DFT results

## stannite Cu₂CdGeSe₄
PET-MAD-S 1.6 (machine-learned potential) results
volume of the conventional unit cell: 370.5 Å³
number of atoms in the cell: 16

## CdHgZn₂Te₃Se in Cm, no. 8
DFT-PBEsol results
conventional cell volume: 473.3 Å³
number of formula units Z: 2

## B₂AlP₂Sb in P3m1, no. 156
DFT-PBE results
conventional cell volume: 102.0 Å³
number of formula units Z: 1
volume per atom: 17.01 Å³

## KAmNb₄O₁₂ in Amm2, no. 38
DFT-r2SCAN results
volume of the unit cell: 487.8 Å³
number of formula units Z: 2

## ScBi₃Se₄Cl₄ in Cm, no. 8
MACE-MPA-0+D3(BJ) (machine-learned potential) results
cell volume: 685.1 Å³
number of formula units Z: 2

## SrPrCo₃O₇ in P2₁, no. 4
PBE+U results
unit cell volume (24 atoms): 346.1 Å³

## Mg₃NF₃ in Pm3̄m, no. 221
PET-OMAD-S (machine-learned potential) results
conventional cell volume (7 atoms): 75.03 Å³
volume per atom: 10.72 Å³

## Zr₅Sn₃O in P6₃/mcm, no. 193
DFT-r2SCAN results
cell volume (18 atoms): 355.5 Å³

## TaON in P4/nmm
DFT-r2SCAN results
conventional cell volume: 70.14 Å³
number of formula units Z: 2
volume per atom: 11.69 Å³

## GeCl₄ in I4̄2m, no. 121
SCAN+rVV10 results
conventional cell volume: 280.9 Å³
number of atoms in the cell: 10
volume per atom: 28.09 Å³

## Cs₂LiTlCl₆ in Fm3̄m, no. 225
r²SCAN+D3(BJ)-ATM results
cell volume V: 1117 Å³
number of atoms in the cell: 40

## CoTe3 in P21/c
DFT-r2SCAN results
cell volume V: 394.2 Å³
number of atoms in the cell: 16
volume per atom: 24.64 Å³

## Pb3GeSe4 in I4/mmm
MACE-MPA-0 (machine-learned potential) results
cell volume V: 455.9 Å³
number of formula units Z: 2
volume per atom: 28.49 Å³

## C10H8Br2Cl2N2Pt in P-1
r²SCAN+D3(BJ) results
volume of the unit cell: 320.8 Å³
number of atoms in the cell: 25

## B₅AlP₅As in P3m1, no. 156
DFT-r2SCAN results
volume of the unit cell (Z = 1): 159.5 Å³

## BaTi₂O₅ in Pnma, no. 62
r²SCANh results
unit-cell volume: 437.8 Å³
number of formula units Z: 4

## AgZrO₃ in P1̄, no. 2
DFT-r2SCAN results
cell volume V (10 atoms): 140.3 Å³
volume per atom: 14.03 Å³

## chalcopyrite CuInSe₂
PW91 results
unit-cell volume: 405.9 Å³
number of atoms in the cell: 16
volume per atom: 25.37 Å³

## MgCdO₂ in P4̄m2, no. 115
WC results
unit cell volume: 56.57 Å³
number of formula units Z: 1

## BaSr₃Ir₈Cu₂Sb₆ in Fmm2, no. 42
DFT-r2SCAN results
volume of the conventional unit cell: 1694 Å³
number of formula units Z: 4

## SnHfSi₂O₈ in Cmmm, no. 65
PET-OMAD-S (machine-learned potential) results
unit cell volume: 240.5 Å³
number of atoms in the cell: 24
volume per atom: 10.02 Å³

## K2PtCl6-type Rb₂TiCl₆
r²SCAN+rVV10 results
cell volume (Z = 4): 955.1 Å³

## ordered In₀.₆Al₀.₄P₀.₈Sb₀.₂ in R3m, no. 160
WC results
cell volume V (hexagonal axes, 30 atoms): 765.5 Å³

## ZrTiV₄Ge₄ in P4/m, no. 83
PET-OMat-S (machine-learned potential) results
cell volume V: 154.2 Å³
number of formula units Z: 1
volume per atom: 15.42 Å³

## MoN₂ in P6₃/mmc, no. 194
DFT-r2SCAN results
unit cell volume: 56.64 Å³
number of formula units Z: 2

## SrV₂O₄Se₂ in P1, no. 1
r²SCAN+U results
cell volume: 296.5 Å³
number of atoms in the cell: 18

## Ta4AsP3 in Cm
HSE03 results
cell volume V: 256.1 Å³
number of atoms in the cell: 16

## hcp Au in P63/mmc
EAM (force field) results
volume of the unit cell: 33.93 Å³
number of atoms in the cell: 2
volume per atom: 16.97 Å³

## TaIr₂ in Cmcm, no. 63
DFT-r2SCAN results
volume of the conventional unit cell: 184.1 Å³
number of atoms in the cell: 12

## KTl₃O₂F₄ in P2₁/m, no. 11
DFT-PBE results
unit cell volume: 358.0 Å³
number of formula units Z: 2

## C₂₁H₁₆FN in P1̄, no. 2
r²SCAN+rVV10 results
conventional cell volume: 728.5 Å³
number of atoms in the cell: 78

## ordered Rb₂NaP₀.₅As₀.₅ in P6̄m2, no. 187
PET-MAD-S 1.6 (machine-learned potential) results
unit cell volume: 280.7 Å³
number of atoms in the cell: 8
volume per atom: 35.09 Å³